Simulation summary

r2SCAN gives orthorhombic ZrVCo [Imma] an optical reflectivity R at 450 nm of 58 %, an optical reflectivity R at 550 nm of 60 %, an optical reflectivity R at 633 nm of 62 % and an optical reflectivity R at 650 nm of 63 %. PET-OMat-S (machine-learned potential) predicts that orthorhombic Mg₃Ir₂Cu [Cmmm] has a lowest zone-center optical phonon frequency (negative if imaginary) of 61.41 cm-1.